Calculated properties

Sr2Pt3Ga4Sn (P-4m2); r2SCAN meta-GGA; Pt–Ga nearest-neighbor distance 2.50 Å; Ga–Sn nearest-neighbor distance 2.71 Å; Sr–Ga nearest-neighbor distance 3.31 Å
Cl6I2Na3Pa (C2/m); r²SCAN+rVV10; Pa–Cl nearest-neighbor distance 2.55 Å; Na–I nearest-neighbor distance 2.97 Å
LaPt2Zn2 (I4/mmm); r2SCAN meta-GGA; Pt–Zn nearest-neighbor distance 2.58 Å; La–Pt nearest-neighbor distance 3.17 Å
CsLi2Ca2Br7 (I4/mmm); r²SCAN+rVV10; Li–Br nearest-neighbor distance 2.78 Å; Ca–Br nearest-neighbor distance 2.82 Å; Cs–Br nearest-neighbor distance 3.99 Å
AgCu2Sc8 (C2/m); r2SCAN meta-GGA; Cu–Cu nearest-neighbor distance 2.68 Å; Sc–Cu nearest-neighbor distance 2.70 Å; Sc–Ag nearest-neighbor distance 2.89 Å
Cu2Ga3Ti (Cmmm); r2SCAN meta-GGA; Cu–Cu nearest-neighbor distance 2.52 Å; Cu–Ga nearest-neighbor distance 2.60 Å; Ti–Ga nearest-neighbor distance 2.68 Å
CsPbCo2Cl8 (R-3); r²SCAN+U+rVV10; Co–Cl nearest-neighbor distance 2.20 Å; Pb–Cl nearest-neighbor distance 2.78 Å; Cs–Cl nearest-neighbor distance 3.63 Å
Cs2NaTl3Br6 (C2/m); r²SCAN+rVV10; Na–Br nearest-neighbor distance 3.03 Å; Tl–Br nearest-neighbor distance 3.21 Å; Cs–Br nearest-neighbor distance 3.50 Å
Ga6Rh (C2/c); r2SCAN meta-GGA; Ga–Ga nearest-neighbor distance 2.53 Å; Rh–Ga nearest-neighbor distance 2.54 Å
AgBr2Cs4I (P2/m); r²SCAN+rVV10; Cs–Br nearest-neighbor distance 3.61 Å; Cs–Ag nearest-neighbor distance 3.76 Å; Cs–I nearest-neighbor distance 3.79 Å
CrCs2F6Ga (Fm-3m); r²SCAN+U; Cr–F nearest-neighbor distance 1.93 Å; Ga–F nearest-neighbor distance 2.55 Å; Cs–F nearest-neighbor distance 3.18 Å
Fr2NbSCl5 (I4mm); r²SCAN+rVV10; Nb–S nearest-neighbor distance 2.19 Å; Nb–Cl nearest-neighbor distance 2.42 Å; Fr–S nearest-neighbor distance 3.65 Å
Al3CuNb2 (P6_3/mmc); r2SCAN meta-GGA; Cu–Al nearest-neighbor distance 2.49 Å; Nb–Nb nearest-neighbor distance 2.88 Å
CInZr2 MAX phase; r2SCAN meta-GGA; Zr–C nearest-neighbor distance 2.30 Å; Zr–In nearest-neighbor distance 3.18 Å
Ba2ClP7 (P2_1/m); r²SCAN+rVV10; P–P nearest-neighbor distance 2.14 Å; Ba–Cl nearest-neighbor distance 3.14 Å
Cu4Ni2Y3 (C2/m); r2SCAN meta-GGA; Ni–Cu nearest-neighbor distance 2.37 Å; Y–Cu nearest-neighbor distance 2.95 Å; Y–Ni nearest-neighbor distance 2.95 Å
La3Ir8Sn (R3m); r2SCAN meta-GGA; Ir–Ir nearest-neighbor distance 2.66 Å; Ir–Sn nearest-neighbor distance 2.98 Å; La–Ir nearest-neighbor distance 3.10 Å
CrPdPt2 (P4/mmm); r2SCAN meta-GGA; Cr–Pd nearest-neighbor distance 2.76 Å; Pt–Pt nearest-neighbor distance 2.76 Å
CaGaIr2La (Imm2); r2SCAN meta-GGA; Ir–Ga nearest-neighbor distance 2.55 Å; La–Ir nearest-neighbor distance 3.02 Å; Ca–Ir nearest-neighbor distance 3.06 Å
EuCmZrVO6 (Cm); r²SCAN+U; V–O nearest-neighbor distance 2.00 Å; Zr–O nearest-neighbor distance 2.06 Å; nearest-neighbour distance d(Cm–O) 2.32 Å; Eu–O nearest-neighbor distance 2.38 Å
O6PbPuRb2 (R-3m); r2SCAN meta-GGA; Pu–O nearest-neighbor distance 1.96 Å; Pb–O nearest-neighbor distance 2.21 Å; Rb–O nearest-neighbor distance 3.00 Å
Ba2SSi (Cmcm); r²SCAN+rVV10; Si–Si nearest-neighbor distance 2.54 Å; Ba–S nearest-neighbor distance 3.12 Å
BaCd2Mg6 (P4/mmm); r2SCAN meta-GGA; Cd–Cd nearest-neighbor distance 2.89 Å; Mg–Cd nearest-neighbor distance 2.92 Å; Mg–Mg nearest-neighbor distance 3.11 Å; Ba–Cd nearest-neighbor distance 3.72 Å
GaSSc2 (Cmcm); r2SCAN meta-GGA; Sc–S nearest-neighbor distance 2.53 Å; Ga–Ga nearest-neighbor distance 2.55 Å